Computed values

When MgBe2Cl6 (Fdd2, orthorhombic) is calculated with r²SCAN+U, scaled to measurement, the photoluminescence (PL) emission energy of divalent manganese from r2SCAN with a Hubbard U correction is 1.96 eV.
We ran r²SCAN+U, scaled to measurement on thortveitite-type Mg2P2O7 and found that its photoluminescence (PL) emission energy of divalent manganese from r2SCAN with a Hubbard U correction is 1.91 eV.
We ran r²SCAN+U, scaled to measurement on ZnAl2S4 (Fd-3m) and found that its photoluminescence (PL) emission energy of divalent manganese from r2SCAN with a Hubbard U correction is 2.14 eV.
When CaCdBe2F8 (I-4, tetragonal) (ion: Mn2+, site: Ca) is calculated with r²SCAN+U, scaled to measurement, the photoluminescence (PL) emission energy of divalent manganese from r2SCAN with a Hubbard U correction is 2.57 eV.
We ran r²SCAN+U, scaled to measurement on olivine-type CaYGaO4 and found that its photoluminescence (PL) emission energy of divalent manganese from r2SCAN with a Hubbard U correction is 2.24 eV.